First-principles data

r2SCAN meta-GGA predicts that CaPt5Sn2 in Immm has an imaginary part of the interband dielectric function at 0.5 eV of 57, an imaginary part of the interband dielectric function at 0.75 eV of 56, an imaginary part of the interband dielectric function at 1 eV of 38, an imaginary part of the interband dielectric function at 1.25 eV of 28, an imaginary part of the interband dielectric function at 1.5 eV of 25 and an imaginary part of the interband dielectric function at 2 eV of 25.
r2SCAN meta-GGA gives Y2Rh3CuSi4 (yttrium rhodium copper silicide) in P-4m2 a silicon 3p occupation number per atom of 2.9 and an occupied Si 3p band centre relative to EF of -3.64 eV.
r2SCAN meta-GGA predicts that Ag3InF6 (silver indium fluoride) in P21/c has a silver 4d occupation number per atom of 9.9, a mean energy of the filled silver 4d states measured from the valence band edge of -0.81 eV, an indium 5s occupation number per atom of 0.4, a mean energy of the filled indium 5s states measured from the valence band edge of -6.37 eV, an indium 5p occupation number per atom of 0.5 and a mean energy of the filled indium 5p states measured from the valence band edge of -4.79 eV.
r²SCAN+U gives Cu10MgO2(PO4)6 in P-1 a nearest-neighbour bond length d(P–O) of 1.50 Å, a nearest-neighbour bond length d(Cu–O) of 1.85 Å and a nearest-neighbour bond length d(Mg–O) of 2.00 Å.
r2SCAN meta-GGA predicts that Mn22GaC6 in P-1 has a computed band gap of 0.00 eV.
r²SCAN+rVV10, with faces that a learned potential relaxed and DFT didn't gives intermetallic Sm2Au2Hg in P4/mbm (face: (0 0 1)) an E_f (5 nm NP, from slabs relaxed by MLIP, not DFT) of -0.626 eV/atom.
r²SCAN+rVV10 predicts that KHfSe2F in P21/m has a computed band gap of 1.64 eV.
r2SCAN meta-GGA gives SrAgScS3 (strontium silver scandium sulfide) in P21/m a high-frequency dielectric constant of 6.38, an ionic dielectric constant ε_ion of 11.3, a refractive index n of 2.53, a birefringence magnitude of 0.230, a R (below Eg) of 0.187 and an optical polarizability of 20.1 Å³ per formula unit.
r2SCAN meta-GGA gives intermetallic Ag3Bi in Pmmn a D(E) averaged from about 0.4 eV below to about 0.4 eV above EF of 0.302 states/eV per atom and a max. Γ phonon freq. (computed cell) of 137.5 cm^-1.
r²SCAN + SOC gives Bi2AsS2 in C2/m (remark: The undoped crystal's own electrons and holes change the coefficient by 10 μV/K or more up to 10¹⁹ per cm³ at 300 K, up to 10¹⁹ at 600 K and up to 10²⁰ at 900 K, and the second set's often at heavier doping and lower temperature too. Those values, of which some even have their sign reversed, hang on the gap, and on giving electrons and holes the same relaxation time. r2SCAN usually makes a gap too narrow. HSE06 gives these bands a gap of 0.12 eV) an intrinsic conductivity per unit relaxation time (σ/τ) at room temperature of 0.54 ×10¹⁸ per Ω m s, an intrinsic conductivity per unit relaxation time (σ/τ) at T = 600 K of 2.2 ×10¹⁸ per Ω m s and an intrinsic conductivity per unit relaxation time (σ/τ) at T = 900 K of 4.4 ×10¹⁸ per Ω m s.
r²SCAN+rVV10 with HSE06 band edges gives terbium incorporated on the silver sublattice in AgIn5Se8 (silver indium selenide) in P-42m (optimal growth conditions for forming the defect) (remark: further charges may be stable) a formation energy (charge +2, Fermi level at VBM) of -0.22 eV, a formation energy (charge +1, Fermi level at VBM) of 0.90 eV and a formation energy (charge 0, Fermi level at VBM) of 2.06 eV.
r²SCAN with HSE06 band edges predicts that TiCu2Al on 6H-SiC (000-1) (remark: this method failed its lab check) has a φBn of 1.28 eV and a φBp of 1.63 eV.
r2SCAN meta-GGA gives BaAgF6 (barium silver fluoride) in R-3m a saturation magnetic polarisation Js of 0.099 T and a spin polarization P at the Fermi energy of 100 %.
r²SCAN+rVV10 shifted to the HSE06 gap predicts that Bi2CuInSe5 (bismuth copper indium selenide) in Cmc21 has a computed onset energy in excess of the band gap Eg of 0.49 eV, a direct optical absorption onset E_onset at 10 μm⁻¹ of 1.86 eV, an α_direct at λ = 589 nm of 25 per μm and an ideal solar cell efficiency η (thickness L = 0.5 μm, direct absorption) of 18.2 %.
r2SCAN meta-GGA gives Li3Sc5Se8 (lithium scandium selenide) in R-3m a λ⟨ω²⟩ (r2SCAN, with any SOC correction) of 107 meV² and a logarithmic average phonon frequency ω_log of 19.1 meV.
r²SCAN+D3(BJ) predicts that a sheet of Hf2TaS4Se2 in C2/m (2 layers) has an energy of cleavage of 0.38 J/m^2.
r2SCAN meta-GGA predicts that intermetallic ScTiCo4 in F-43m has a d(log moment)/d(log volume) of 1.56 and a bulk modulus of 155 GPa.
r2SCAN meta-GGA gives Sr3Sc3Sb4 in P21/m (remark: the magnetic order is undecided) a largest local moment of 0.59 μB, a saturation magnetic polarisation Js of 0.00 T, an abs((N_↑ − N_↓)/(N_↑ + N_↓)) at EF of 0.00 % and an energy change from FM to the most stable non-FM ordering of -1 meV per magnetic atom.
HSE06 hybrid DFT gives intermetallic TiNi2Cu in Pmmn a D(E) averaged from about 0.4 eV below to about 0.4 eV above EF of 0.377 states/eV per atom.
r2SCAN meta-GGA gives CuSbTe in P213 a reflectance at 450 nm of 63 %, a reflectance at 550 nm of 60 %, a reflectance at 633 nm of 55 % and a reflectance at 650 nm of 56 %.
r2SCAN meta-GGA gives stage-1 RbC8 a C 2p contribution to N(EF) in states per eV per C atom of 0.17.
HSE06 hybrid DFT gives PtO2 (platinum oxide) in R-3m a computed monolayer bandgap Eg of 3.47 eV.
r²SCAN+rVV10 predicts that Na2BaCaBr6 (sodium barium calcium bromide) in R3 has an effective mass of electrons of 0.38 mₑ.
r²SCAN with HSE06 band edges gives an oxygen monovacancy in Li2O2 (lithium oxide) in C2/m a (0/1−) acceptor level above the valence band of 2.62 eV and a (0/1−) acceptor level below the conduction band of 2.28 eV.